Calculated properties

Task: estimate the r2SCAN result for AuHf2Ta (P4/mmm, tetragonal).
Answer: calculated electronic band gap 0.00 eV